{"compound": "Y4BiSe3", "space_group": "Pm-3m, no. 221", "method": "r2SCAN+rVV10", "width of the energy window where the principal components of Re ε differ in sign [eV]": 0.00, "chroma √(a*² + b*²)": 14, "CIE 1976 lightness (L*)": 46, "color coordinate a*": 11, "colour coordinate b*": -9, "lowest of the three principal plasma energies [eV]": 4.99}
{"compound": "V4SnC2As", "space_group": "P-6m2, no. 187", "method": "r2SCAN", "width of the hyperbolic region [eV]": 0.00, "average interband contribution to Im(ε) in the 800–2500 nm range": 43}
{"compound": "GaAlPBi", "space_group": "P-4m2, no. 115", "system": "lattice parameters set to GaAlPSb values", "method": "HSE06", "calculated direct band gap [eV]": 0.503}
{"compound": "BaSi(PO4)2", "space_group": "C2/m, no. 12", "system": "C(O) defect, 8j, frac. coords. 0.02 0.25 0.33", "method": "HSE06", "remark": "further charges may be stable", "double acceptor level (-/2-) above Ev [eV]": 5.40, "double acceptor level (-/2-) below Ec [eV]": 2.00}
{"compound": "CuInSnSe4", "space_group": "Imma, no. 74", "method": "r2SCAN+rVV10", "44 component of the elastic stiffness tensor in Voigt notation [GPa]": 41.0, "55 component of the elastic stiffness tensor in Voigt notation [GPa]": 37.7, "66 component of the elastic stiffness tensor in Voigt notation [GPa]": 14.6}
{"compound": "chalcopyrite AgAlTe2", "method": "r2SCAN+rVV10", "directionally averaged linear thermal expansion coefficient αL at 1000 K [×10⁻⁶ K⁻¹]": 7.3, "directionally averaged linear thermal expansion coefficient αL at 1300 K [×10⁻⁶ K⁻¹]": 7.3}
{"compound": "LiGeAs", "space_group": "R-3m", "system": "on the lattice of LiSnAs", "method": "rVV10", "lowest q = 0 optical phonon frequency ν_opt (minus sign if imaginary) [cm⁻¹]": 35.60}
{"compound": "NbPt6Al", "space_group": "P4/mmm", "method": "r2SCAN", "first-neighbor distance r(Nb–Pt) [Å]": 2.78, "first-neighbor distance r(Pt–Al) [Å]": 2.78, "nearest-neighbour Pt–Pt distance [Å]": 2.78}